1. arsenic(III) oxide [Pnn2, no. 34]: r2SCAN meta-GGA unit-cell volume (10 atoms) 140.0 Å³, volume per atom 14.00 Å³
2. MnGeO3 [R32]: DFT (PBEsol) (remark: not the ground state) unit cell volume (hexagonal axes) 309.9 Å³, number of atoms in the cell 30